r2SCAN+rVV10 predicts that CaSb₆Y₅ (C2/m) has an E_above_hull of 22 meV per atom, an atomization energy per atom of 4.72 eV/atom, a DOS at EF of 0.21 per eV per atom, a band value of the electronic specific heat coefficient of 6.0 mJ/(mol K²), a ρ of 5.62 g cm⁻³ and a ΔEf with SOC of -1.336 eV/atom.
r²SCAN gives Sc9In3N2 (P-3m1) an E_above_hull of 29 meV per atom, an atomization energy per atom of 4.77 eV/atom, a DOS at EF of 0.66 per eV per atom, a band value of the electronic specific heat coefficient of 21.8 mJ/(mol K²) and a ρ of 4.77 g cm⁻³.
r²SCAN predicts that GeInLa (Cmcm) has an E_above_hull of 46 meV per atom, an atomization energy per atom of 4.12 eV/atom, a DOS at EF of 0.36 per eV per atom, a band value of the electronic specific heat coefficient of 2.52 mJ/(mol K²) and a ρ of 7.00 g cm⁻³.
r²SCAN gives AsCSb₂Zr₄ (P-3m1) an E_above_hull of 96 meV per atom, an atomization energy per atom of 5.72 eV/atom, a DOS at EF of 0.49 per eV per atom, a band value of the electronic specific heat coefficient of 9.28 mJ/(mol K²), a ρ of 7.15 g cm⁻³ and a ΔEf with SOC of -0.933 eV/atom.
r²SCAN predicts that As₇Mn₆Ni₁₆ (Fm-3m) has an E_above_hull of 4 meV per atom, an atomization energy per atom of 4.23 eV/atom, a DOS at EF of 0.42 per eV per atom, a band value of the electronic specific heat coefficient of 28.7 mJ/(mol K²) and a ρ of 8.33 g cm⁻³.
r²SCAN gives In₃Sc₇ (Immm) an E_above_hull of 15 meV per atom, an atomization energy per atom of 3.96 eV/atom, a DOS at EF of 0.57 per eV per atom, a band value of the electronic specific heat coefficient of 13.5 mJ/(mol K²) and a ρ of 4.72 g cm⁻³.
r²SCAN gives HfTiW₄ (F-43m) an E_above_hull of 61 meV per atom, an atomization energy per atom of 7.21 eV/atom, a DOS at EF of 0.36 per eV per atom, a band value of the electronic specific heat coefficient of 5.10 mJ/(mol K²), a ρ of 15.04 g cm⁻³ and a ΔEf with SOC of -0.043 eV/atom.
r²SCAN predicts that La2Zn3GaGe4 (P-4m2) has an E_above_hull of 74 meV per atom, an atomization energy per atom of 3.54 eV/atom, a DOS at EF of 0.30 per eV per atom, a band value of the electronic specific heat coefficient of 7.1 mJ/(mol K²) and a ρ of 6.83 g cm⁻³.
r2SCAN+rVV10 gives Gd₄GeI₆ (C2/c) an E_above_hull of 0.0 meV per atom, an atomization energy per atom of 4.19 eV/atom, a DOS at EF of 0.11 per eV per atom, a band value of the electronic specific heat coefficient of 2.9 mJ/(mol K²) and a ρ of 6.19 g cm⁻³.
r²SCAN predicts that Bi₂IrO₈Pd (P2/m) has an E_above_hull of 118 meV per atom, an atomization energy per atom of 4.03 eV/atom, a DOS at EF of 0.25 per eV per atom, a band value of the electronic specific heat coefficient of 7.0 mJ/(mol K²), a ρ of 8.90 g cm⁻³ and a ΔEf with SOC of -0.750 eV/atom.
r2SCAN+rVV10 predicts that As₆Ba₃Pa₂Pu (C2/m) has an E_above_hull of 3 meV per atom, an atomization energy per atom of 4.91 eV/atom, a DOS at EF of 0.65 per eV per atom, a band value of the electronic specific heat coefficient of 18.5 mJ/(mol K²), a ρ of 7.25 g cm⁻³ and a ΔEf with SOC of -1.383 eV/atom.
r²SCAN predicts that Co₄Ge₅ (P2₁/m) has an E_above_hull of 81 meV per atom, an atomization energy per atom of 4.27 eV/atom, a DOS at EF of 0.22 per eV per atom, a band value of the electronic specific heat coefficient of 4.68 mJ/(mol K²) and a ρ of 8.26 g cm⁻³.